Calculated properties

[DFT (r2SCAN)] Ga7AlO12 [P-1]: single-crystal elastic constant C44 = 117 GPa, single-crystal elastic constant C55 = 105 GPa, single-crystal elastic constant C66 = 72.6 GPa, single-crystal elastic constant C14 = -9.6 GPa, single-crystal elastic constant C15 = 28.4 GPa, single-crystal elastic constant C16 = -25.4 GPa
[DFT (PBEsol)] InAu2Sb [Pm]: heat of formation = -0.1 eV atom⁻¹
[r2SCAN with HSE06 band edges] Ga₃Pt electrode on a-Al₂O₃ (remark: a learned potential made the glass; doubtful): hole injection barrier = 4.473 eV
[r2SCAN+rVV10] Fm-3m NdS(100) on F-43m YPtSb(100): shortest distance across the interface = 2.28 Å, dipole-induced potential shift at the interface = -1.47 eV
[DFT (r2SCAN)] BaY₂O₄ [Pnma]: specific heat capacity at 300 K = 0.397 J/g·K
[DFT (r2SCAN)] NbNiSn [F4̄3m], (110) slab, 10.5 Å film: vacuum work function = 4.6 eV
[r2SCAN+rVV10] MgInBi [F4̄3m]: modulus of elasticity in shear = 10.4 GPa, Young's modulus E = 28.8 GPa, Poisson ratio (ν) = 0.38, ρ = 6.68 g/cm3, modulus of hydrostatic compression = 40.9 GPa, A^U = 4.0
[DFT (r2SCAN)] monoclinic HfO₂ [P2₁/c], complex formed by N in an interstitial position and substitutional S on the O site (remark: S_O–N_i(-3) may not be converged; S_O–N_i can rearrange into a lower defect; N_i(-3) can rearrange into a lower defect; the host may rearrange around N_i(-3); N_i can rearrange into a lower defect; a level of S_O–N_i may be missing): E_bind (positive means attraction) for S(O) (q = 0) + Nᵢ (q = -3) → (S(O)-Nᵢ) (q = -3) = 0.42 eV
[r2SCAN+rVV10] Sr₃Ag₈TiNb₃O₁₃ [P1̄], wavelength: 633, thickness: 10: plasma energy (minimum over polarisation directions) = 0.02 eV, middle principal plasma frequency normalised by the highest = 0.91, width of the transparency window above the lowest plasmon = 0.76 eV, reflectivity at 633 nm = 48 %, plasmonic figure of merit −ε′/ε″ at 633 nm = 0.00, perceptual lightness L* = 61
[DFT (r2SCAN)] MgB2O4 [C2/c]: electron effective mass m* = 0.57 m₀
[MACE-MPA-0 (machine-learned potential)] Mn₂FeGe [F4̄3m]: heat of formation = -0.1 eV atom⁻¹
[DFT (r2SCAN)] Sr₂CeThN₄ [P2/m]: me* along b = 4.0 m₀, effective mass of electrons at an angle of 5° to the normal of the ab plane = 6.3 m₀, me* at 5° from a = 11 m₀